r2SCAN's harmonic phonons predicts that Sr2PbZrO6 (P21/c) has a zero-point renormalization of the band gap at fixed lattice parameters (r2SCAN phonons) of -416 meV and a ΔEg(300 K) at fixed lattice parameters with r2SCAN phonons of -518 meV.